Formula	Symmetry	Case	Theory	Remark	Result
monoclinic CsGaSe$_3$	P2$_1$/c, No. 14	Sb at the Se position, Wyckoff position 4e (0.05, 0.68, 0.86), at the chemical potential limit most favorable to the defect	r2SCAN+rVV10 with HSE06 band edges	further charges may be stable	formation energy with the Fermi level at midgap 1.44 eV
tetragonal ScNb$_4$Ru$_5$	P4/mmm, No. 123	-	r2SCAN	-	average Bader volume per Sc atom 9.9 Å^3; average Bader volume per Nb atom 13.2 Å^3; average Bader volume per Ru atom 19.2 Å^3
cubic Pd$_3$S$_4$(3 1 1) surface	Fd-3m, No. 227	-	r2SCAN	-	WF 5.7 eV
monoclinic Li$_2$U$_4$W$_4$O$_{25}$	C2/c, No. 15	-	r2SCAN	-	6d-projected electron count per U site in the occupied bands 1.6; VBM-referenced center of mass of the occupied U 6d partial DOS -3.24 eV; 5f-projected electron count per U site in the occupied bands 2.5; VBM-referenced center of mass of the occupied U 5f partial DOS -1.78 eV; 5d-projected electron count per W site in the occupied bands 3.1; VBM-referenced center of mass of the occupied W 5d partial DOS -3.96 eV
rhombohedral Hf$_2$PdAl$_3$	R-3m, No. 166	constrained to the Hf$_2$NiAl$_3$ lattice	r2SCAN	-	calculated electronic band gap 0.0 eV
Na3AlB4O9	P21/m	-	r2SCAN	-	3p-projected electron count per Al site in the occupied bands 0.7; VBM-referenced center of mass of the occupied Al 3p partial DOS -3.69 eV; 2p-projected electron count per B site in the occupied bands 1.1; VBM-referenced center of mass of the occupied B 2p partial DOS -4.88 eV; 2p-projected electron count per O site in the occupied bands 5.0; VBM-referenced center of mass of the occupied O 2p partial DOS -2.78 eV
tetragonal BaMgAu$_2$Al	I-4m2, No. 119	-	r2SCAN	-	interband imaginary permittivity ε″ at 0.5 eV 55; interband imaginary permittivity ε″ at 0.75 eV 36; interband imaginary permittivity ε″ at 1 eV 38; interband imaginary permittivity ε″ at 1.25 eV 31; interband imaginary permittivity ε″ at 1.5 eV 26; interband imaginary permittivity ε″ at 2 eV 14
monoclinic La$_6$PtP$_2$S$_3$	C2/m, No. 12	-	r2SCAN+rVV10	-	formation enthalpy -2.0 eV per atom
monoclinic K$_2$Sn$_2$S$_5$	C2/c, No. 15	mobile electrons	r2SCAN + SOC	-	(S²σ/τ)_max at T = 300 K 9.6 ×10¹⁰ W/(m K² s); (S²σ/τ)_max at T = 600 K 26 ×10¹⁰ W/(m K² s); (S²σ/τ)_max at T = 900 K 39 ×10¹⁰ W/(m K² s)
Cd4Te3Se	R3m	Te on Cd's site, site 3a at 0 0 0.74	r2SCAN+rVV10 with HSE06 band edges	-	zero-phonon line for electron capture in charge state +1 0.83 eV; Franck–Condon relaxation energy on electron trapping by the +1 charge state 0.48 eV; average phonon energy ⟨ħω⟩ for electron trapping at a defect of charge +1 14 meV; lower bound on the Huang–Rhys factor S for electron capture in charge state +1 35.3; classical activation energy for non-radiative electron capture by a centre of charge +1 0.06 eV
rhombohedral LaAg$_4$ZnAl$_2$	R-3m, No. 166	-	r2SCAN	-	real part of the dielectric function at 633 nm -6.7; imaginary part of the relative permittivity at 633 nm 13
tetragonal LaBiO$_4$	I4$_1$/a, No. 88	mobile electrons	r2SCAN + SOC	-	(S²σ/τ)_max at T = 300 K 2.7 ×10¹⁰ W/(m K² s); (S²σ/τ)_max at T = 600 K 7.3 ×10¹⁰ W/(m K² s); (S²σ/τ)_max at T = 900 K 13 ×10¹⁰ W/(m K² s)
monoclinic BaCaAg$_4$S$_4$	C2/m, No. 12	-	PET-OMAD-S+D3(BJ) (machine-learned potential)	-	lowest zone-center optical phonon frequency (negative if imaginary) 48.13 cm-1
trigonal CdInPuCl$_6$	P-31c, No. 163	-	r2SCAN+U	-	4d-projected electron count per Cd site in the occupied bands 10; VBM-referenced center of mass of the occupied Cd 4d partial DOS -7.86 eV; 5s-projected electron count per In site in the occupied bands 1.9; VBM-referenced center of mass of the occupied In 5s partial DOS -1.93 eV; 5p-projected electron count per In site in the occupied bands 0.6; 6d-projected electron count per Pu site in the occupied bands 1.7
tetragonal K$_2$SiTe$_5$	I4/mcm, No. 140	-	r2SCAN+rVV10	-	Si–Te nearest-neighbor distance 2.55 Å; distance between nearest tellurium atoms 3.03 Å; K–Te nearest-neighbor distance 3.48 Å; distance between nearest potassium atoms 3.82 Å
monoclinic InVF$_4$	C2/c, No. 15	-	r2SCAN+U	-	specific heat at constant volume at 298 K 0.534 J g⁻¹ K⁻¹
tetragonal MgSb$_2$O$_6$	P4$_2$/mnm, No. 136	-	r2SCAN	-	bulk modulus B 187 GPa
monoclinic BiGa$_2$AlSe$_6$	C2/c, No. 15	-	r2SCAN+rVV10	-	average self-force constant of Bi 102 N/m; average self-force constant of Ga 154 N/m; average self-force constant of Al 167 N/m; average self-force constant of Se 116 N/m
rhombohedral Sc$_4$Pd$_2$CuGa(10-11) surface	R-3m, No. 166	Sc termination above Cu	r2SCAN	-	WF 3.3 eV
rhombohedral GeSi$_{13}$	R3m, No. 160	-	B3LYP	-	calculated largest energy gap near the Fermi level 1.816 eV; calculated electronic gap between occupied and empty levels 1.816 eV
C7H5NSSe	P21/c	-	r2SCAN+rVV10	-	density-of-states mass of conduction electrons 5.1 m0; N$_C$ (300 K) 2.9e+20 per cm³; ΔE to next CB 0.00 eV; hole effective mass m$_p$* 9.1 m0; hole DOS mass m$_{dh}$ 11 m0; N$_v$ at 300 K 9.1e+20 per cm³
orthorhombic MgVO$_3$(0 1 0) surface	Cmcm, No. 63	15.2 Å thick	HSE06	-	magnetic moment 0.2 μB per atom
hexagonal PtZnAg$_2$	P-6m2, No. 187	-	r2SCAN	-	mean atomic volume 16 Å^3/atom
orthorhombic Ba$_5$P$_2$O$_2$	Ima2, No. 46	-	r2SCAN+rVV10 and r2SCAN	-	largest longitudinal piezoelectric stress constant 0.87 C/m2; effective d$_{33}$ along the optimum direction 26.0 pC/N; maximum shear piezoelectric coefficient d 34.1 pC/N; magnitude of the hydrostatic piezoelectric coefficient d$_h$ 2.1 pC/N; maximum g$_{33}$ over all directions 119 mV m/N; largest squared thickness coupling factor 6.1 %
hexagonal Nb$_2$ZnC	P6$_3$/mmc, No. 194	ε$_{biax}$ = +1% in the (10-10) plane	PBEsol	-	lowest zone-center optical phonon frequency (negative if imaginary) 66.49 cm-1
monoclinic Cr$_2$P$_3$O$_{10}$	P2$_1$/m, No. 11	-	HSE06	-	size of the largest magnetic moment inside any chromium atomic sphere 2.78 μ_B
LiMgTa2O4F	P-6c2	-	r2SCAN	-	theoretical density 8.24 g/cm^3; decomposition energy (negative if stable) 47 meV atom⁻¹; cohesive energy 6.31 eV per atom
Rb2LiAsO4	Cmc21	-	r2SCAN	-	average Bader volume per Rb atom 25.5 Å^3; average Bader volume per Li atom 3.0 Å^3; average Bader volume per As atom 8.0 Å^3; average Bader volume per O atom 17.9 Å^3
orthorhombic Y$_2$Pd$_5$Ge$_3$	Cmc2$_1$, No. 36	-	r2SCAN	-	ρλ along the worst axis 103 ×10⁻¹⁶ Ω m²
tetragonal Cu$_2$ZnO$_4$	I4$_1$/amd, No. 141	at a temperature of 600 K	r2SCAN	-	lattice contribution to the thermal conductivity 11 W m-1 K-1; κ$_{lat}$ without phonon-isotope scattering 12 W m-1 K-1; lattice contribution to the thermal conductivity with 100 nm grains 8.8 W m-1 K-1; phonon thermal diffusivity 3.3 mm²/s; volumetric specific heat at constant volume 3.49 MJ/(m³ K); anharmonic phonon linewidth as a percentage of phonon frequency (weighted by heat capacity) 2.9
tetragonal Zr$_2$Nb$_2$Pd(1 0 1) surface	I4/mmm, No. 139	6.5 Å thick	PBEsol	-	DOS within ~0.2 eV of E$_F$ 1.305 states/eV per atom
tetragonal Ba$_2$Pd$_3$CuGe$_4$	P-4m2, No. 115	-	r2SCAN	-	hyperbolic spectral bandwidth Δ(ħω) 0.00 eV; average interband contribution to Im(ε) in the 800–2500 nm range 34